First-principles data

At the HISS level, tetragonal Cu4FeS4 (I-42m) shows a magnetic moment of 4.00 μB per formula unit. At the DFT-LDA level, FeRhPtAu5 (Pmm2) (remark: another spin order may be lower) shows a magnetic moment of 4.12 μB per formula unit.